Calculated properties

r2SCAN predicts that monoclinic MnPd6Cu3 (No. 11) has a volume of the unit cell of 278.6 Å³ and a number of formula units Z of 2.
r2SCAN predicts that tetragonal TiNi12Ge3 (No. 123) has a volume of the unit cell of 177.8 Å³ and a number of formula units Z of 1.
PBEsol predicts that monoclinic Fr2Ag5AuS4 (No. 12) has a volume of the unit cell (Z = 2) of 739.5 Å³.
r2SCAN gives V2PdAuS4 (P-31m) a volume of the unit cell (24 atoms) of 392.3 Å³ and a volume per atom of 16.34 Å³.
r2SCAN gives cubic Zr3Ni3Sb4 (No. 220) a volume of the unit cell (Z = 4) of 752.8 Å³ and a volume per atom of 18.82 Å³.
r2SCAN predicts that HfAu5 (C2/m) has a volume of the unit cell (Z = 2) of 216.4 Å³.
rev-vdW-DF2 predicts that orthorhombic ordered GeTe0.5Se0.5 (No. 26) has a volume of the unit cell of 213.4 Å³ and a number of atoms in the cell of 8.
r2SCAN predicts that monoclinic Cs2NaHoS3 (No. 12) has a volume of the unit cell (28 atoms) of 987.3 Å³.